First-principles data

compound & method & remark & density of the insulating layer [g/cc] & insulator ε∞ \\
\hline
4H-SiC channel with an a-B0.5Sc0.5O1.29N0.14 dielectric & r2SCAN meta-GGA & a learned potential made the glass & 2.724 & 3.235 \\